Computed values

We ran r2SCAN+U on Ni2Y2O7 (Fd-3m, #227) and found that its vibrational frequency with the highest IR intensity is 564 cm-1, its infrared intensity I_IR of the strongest IR-active phonon is 4639 km/mol, its IR intensity summed over all modes is 8433 km/mol and its highest polar LO phonon frequency is 637 cm-1. When cubic Laves phase Pt2Sr is calculated with r2SCAN meta-GGA, the CIE L* is 82, the a* coordinate in CIELAB color space is -3, the b* value is 11 and the CIELAB chroma C* is 12. We ran r2SCAN with the gap of HSE06, with independent particles on Ir2MgSc2Sb2 (P-4m2, #115) (gap: HSE06) and found that its absorber thickness for OD = 3 at λ = 193 nm is 38 nm, its n_film(193 nm) is 1.97 and its thin-film extinction coefficient (k) at λ = 193 nm is 2.74. When lithium incorporated on the cadmium sublattice in ZnCd2O3 (Imm2, #44) is calculated with HSE06 hybrid DFT (remark: further charges may be stable), the (0/−) defect level above the top of the valence band is 0.25 eV and the (0/−) defect level below the bottom of the conduction band is 1.01 eV. When MgNi8 (I4/mmm, #139) is calculated with r2SCAN meta-GGA, the mass per unit volume is 8.242 g/cc, the mean nearest-neighbour distance is 2.434 Å, the a is 7.510 Å, the lattice parameter c is 3.528 Å and the average distance from the Mg site to its 12 nearest neighbors is 2.543 Å. When NbSn2MnO8 (Cmmm, #65) is calculated with r2SCAN+U (remark: has imaginary modes), the most imaginary phonon frequency is -347 cm-1 and the highest phonon frequency ω_max is 826 cm-1. When PdAgSbSe3 (P212121, #19) is calculated with r2SCAN+rVV10 shifted to the HSE06 gap, the n (E ∥ a, λ = 589 nm) is 3.82, the refractive index for 589 nm light polarised parallel to the b-axis is 3.99 and the real part of the refractive index for E ∥ c at 589 nm is 5.27. We ran r2SCAN meta-GGA on AlCa (I4/mmm, #139) and found that its DOS at the Fermi level is 0.52 per eV per atom. When Y on Sr's site in Sr(OH)2 (Pnma) is calculated with r2SCAN with HSE06 band edges, the zero-phonon line for hole capture in charge state 0 is 5.66 eV, the reorganisation energy λ for hole capture by a centre of charge 0 is 1.57 eV, the ⟨ħω⟩ (h⁺ capture, initial q = 0) is 111 meV, the classical barrier height E_b for nonradiative h⁺ capture at q = 0 is 2.66 eV, the peak emission energy E_em for hole capture at charge 0 (if radiative) is 4.09 eV and the FWHM at 300 K of the luminescence from hole capture by a centre of charge 0 is 1.00 eV. When Rh2La3 (R-3, #148) is calculated with r2SCAN meta-GGA, the stiffness matrix element C15 is 2.9 GPa. When Mg2Cd3S5 (I-4m2) is calculated with HSE06 hybrid DFT, the mean atomic volume is 24.3 Å3/atom. When P-43m Cu3VS4 (100) on F-43m BN (110) is calculated with r2SCAN+rVV10, the shortest interfacial contact distance is 1.92 Å. We ran r2SCAN+rVV10 on GdTl3Br6 (P21/c, #14) and found that its mean atomic volume is 34.8 Å3/atom. We ran r2SCAN meta-GGA on ordered Ti2Ga0.5Al0.5 (P4/mmm, #123) and found that its 3d orbital population per Ti atom (occupied states) is 2.9, its titanium 3d band centre (filled states only, Fermi level at zero) is -1.38 eV, its 4s orbital population per Ga atom (occupied states) is 1.2, its gallium 4s band centre (filled states only, Fermi level at zero) is -6.83 eV, its 4p orbital population per Ga atom (occupied states) is 2.6 and its gallium 4p band centre (filled states only, Fermi level at zero) is -2.72 eV. We ran rev-vdW-DF2 on AlTe (R3m) (remark: doubtful: two programs disagree under rev-vdW-DF2) and found that its c-axis lattice thermal conductivity at 300 K is 1.639 W/(m·K). We ran r2SCAN+rVV10 on Fm-3m MnSe(100) on Fm-3m CdO(100) and found that its ideal work of separation is 0.80 J/m², its shortest interfacial contact distance is 2.09 Å and its interfacial dipole shift is 0.47 eV. When AlGa3PAs3 (Pmm2, #25) ([010] axis strained by +1.5%, remaining dimensions unchanged) is calculated with r2SCAN meta-GGA, the lowest optical phonon frequency at Γ (imaginary shown as negative) is 73.38 cm-1. When Sn5AlAu4 (C2/m, #12) is calculated with r2SCAN meta-GGA, the nearest-neighbour Au–Al distance is 2.61 Å and the nearest-neighbour Au–Sn distance is 2.76 Å. We ran r2SCAN+rVV10 on RuHBr4 (C2/c, #15) and found that its formation energy per atom is -0.31 eV atom⁻¹. When Co5V (Cmmm, #65) is calculated with r2SCAN meta-GGA, the average QTAIM atomic volume of V is 9.3 Å3 and the average QTAIM atomic volume of Co is 11.4 Å3. We ran r2SCAN+rVV10 on Sr(OH)Cl·4H2O (P-1, #2) and found that its nearest-neighbour O–H distance is 0.97 Å, its nearest-neighbour H–Cl distance is 2.17 Å and its nearest-neighbour Sr–O distance is 2.56 Å. When CrBaP2O7 (P-1, #2) (T/K = 300) is calculated with r2SCAN+U, the grain-interior phonon thermal conductivity parallel to a at 100 nm grain size is 3.0 W/(m·K), the lattice thermal conductivity κ_L of an individual 100 nm crystallite along the b axis is 0.90 W/(m·K) and the lattice contribution to the thermal conductivity along c within one grain of size 100 nm is 1.4 W/(m·K). When CuBaSi (P4/nmm, #129) is calculated with r2SCAN+rVV10, the computed VBM–CBM gap is 0.00 eV. We ran r2SCAN meta-GGA on In2Cu4MnTi (P4/mmm, #123) and found that its interband ε_2 at 0.5 eV is 34, its interband ε_2 at 0.75 eV is 23, its interband ε_2 at 1 eV is 21, its interband ε_2 at 1.25 eV is 24, its interband ε_2 at 1.5 eV is 23 and its interband ε_2 at 2 eV is 16.